YSi on Si(111), with segregated Sc; r²SCAN; interface energy: 0.25 J/m²